Formula	Symmetry	Method	Remark	Result
Sr₃CaS₃O	P4/mmm, tetragonal	r2SCAN	-	conventional cell volume (Z = 1) 196.0 Å³
GeSi3O8	P3m1	rigid-ion Morse (force field)	-	conventional cell volume 215.2 Å³; number of formula units Z 1
NaLa2TlSe4	P2/m	PBEsol	-	conventional cell volume (Z = 1) 237.1 Å³
Ba₃CaTe₄	P4/mmm, tetragonal	PET-OMAD-S+D3(BJ) (machine-learned potential)	-	conventional cell volume 302.0 Å³; number of atoms in the cell 8; volume per atom 37.75 Å³
Ta₅Nb	P2/m, monoclinic	SevenNet-0 (machine-learned potential)	-	conventional cell volume 109.8 Å³; number of formula units Z 1; volume per atom 18.30 Å³
CsMnOSe	P4/nmm, tetragonal	PET-OMat-S (machine-learned potential)	not the ground state	conventional cell volume 219.4 Å³; number of atoms in the cell 8
IrRh₂	I4₁/amd, tetragonal	PET-MAD-S 1.6 (machine-learned potential)	-	conventional cell volume 333.4 Å³; number of atoms in the cell 24
Si₂CGe	P3m1, trigonal	PET-OMAD-S (machine-learned potential)	-	conventional cell volume 59.94 Å³; number of atoms in the cell 4
PdAgCoIn	P3m1, trigonal	PET-OMat-S (machine-learned potential)	-	conventional cell volume 66.84 Å³; number of formula units Z 1
MgNiGe₂	Cmcm, orthorhombic	HSE06	-	conventional cell volume 261.7 Å³; number of atoms in the cell 16; volume per atom 16.35 Å³
ThRhGe	Pnma, orthorhombic	r2SCAN	-	conventional cell volume 244.3 Å³; number of atoms in the cell 12
NbW2S6	Cm	rVV10	-	conventional cell volume 340.6 Å³; number of formula units Z 2